Calculated properties

Q: What does PET-OMat-S (machine-learned potential) give for FeMoCoPt [P4/nmm] (1 + 1 superlattice)?
A: The V/N is 13.4 A^3/atom.

Q: What does r²SCAN give for Ti3TaRu4 [I4/mmm]?
A: The closest Ti–Ru contact distance is 2.66 angstrom and the closest Ta–Ru contact distance is 2.68 angstrom.

Q: What does vdW-DF2 give for ordered Ta₀.₅Nb₀.₅Pt [C2/m, monoclinic]?
A: The V/N is 17.7 A^3/atom.

Task: estimate the r²SCAN result for SrRh₂Sn₂ [P4/nmm, tetragonal].
Answer: width of the photon-energy range with hyperbolic dispersion 0.00 eV and average interband ε₂ between 800 and 2500 nm 43

Q: What does r²SCAN give for La3Ni2As2N3 [I4/mmm]?
A: The interband part of Im ε(ω) at a photon energy of 3 eV is 9.1 and the interband part of Im ε(ω) at a photon energy of 5 eV is 6.3.

Task: estimate the r²SCAN result for MoMnCo₂ [P4/mmm, tetragonal].
Answer: reflectivity at 450 nm 60 %, reflectivity at 550 nm 56 %, reflectivity at 633 nm 54 % and reflectivity at 650 nm 54 %

Task: estimate the r²SCAN result for Cu₂Au₈Zn₃ [Cmmm, orthorhombic].
Answer: interband part of Im ε(ω) at a photon energy of 0.5 eV 87, interband part of Im ε(ω) at a photon energy of 0.75 eV 52, interband part of Im ε(ω) at a photon energy of 1 eV 37, interband part of Im ε(ω) at a photon energy of 1.25 eV 24, interband part of Im ε(ω) at a photon energy of 1.5 eV 16 and interband part of Im ε(ω) at a photon energy of 2 eV 9.3

Q: What does r2SCAN+rVV10 give for a film of tetragonal AlInAs₂(001) [zincblende (100)] on orthorhombic CaH₂(001)?
A: The work of separation W_sep is 1.11 J/m2, the shortest interatomic distance across the interface is 1.96 angstrom and the interface dipole barrier is 1.73 eV.

Task: estimate the r²SCAN result for Mn₆FeSnN₂ [P4/mmm, tetragonal].
Answer: Fe local moment 3.03 μ_B and N local moment -0.05 μ_B

Task: estimate the r²SCAN result for Zr₄N₅ [I4/m, tetragonal].
Answer: 4d-projected electron count per Zr site in the occupied bands 2.1, zirconium 4d band centre (filled states only, Fermi level at zero) -4.36 eV, 2p-projected electron count per N site in the occupied bands 4.1 and nitrogen 2p band centre (filled states only, Fermi level at zero) -4.11 eV

Q: What does r2SCAN+U give for Ba₃ZnU₂O₉ [P3̄m1, trigonal]?
A: The electron effective mass m_n* (density of states) is 8.2 m₀, the effective density of states in the conduction band at room temperature is 5.9e+20 cm^-3, the spacing of the two lowest conduction bands in the spin channel of the CBM is 0.00 eV, the effective hole mass for density of states calculations is 32 m₀, the effective density of states for holes at room temperature is 4.5e+21 cm^-3 and the splitting between the top valence band and the next same-spin band is 0.77 eV.

Q: What does PBEsol give for Ge₄S₅ [P3̄m1, trigonal]?
A: The total magnetic moment per atom is 0.00 μB per atom.

Q: What does r2SCAN+rVV10 give for ZnC₂O₄·4H₂O [P3₁21, trigonal]?
A: The vibrational free energy at 50 K is 187 meV per atom, the vibrational free energy at 100 K is 185 meV per atom, the vibrational free energy at 200 K is 177 meV per atom, the vibrational free energy at 298 K is 164 meV per atom, the vibrational free energy at 600 K is 101 meV per atom and the vibrational free energy at 1000 K is -25 meV per atom.

Q: What does r²SCAN give for CaY2Zr3N6 [C2/m]?
A: The real part of the dielectric function at 633 nm is -0.05 and the dielectric loss factor ε″ at 633 nm wavelength is 0.79.

Task: estimate the r²SCAN result for ordered HgS₀.₆Se₀.₄ [Cm, monoclinic].
Answer: average nearest-neighbor distance at the 4-coordinate Hg site 2.616 angstrom

Q: What does r2SCAN with HSE06 band edges give for lithium on the mercury site (Li(Hg)) in ordered Mg₀.₂₅Hg₀.₂₅Zn₀.₅S [I4̄2m, tetragonal] (Δμ at the growth limit of lowest defect ΔH_f) (remark: further charges may be stable)?
A: The energy of defect formation with the Fermi level at the gap centre is 0.13 eV.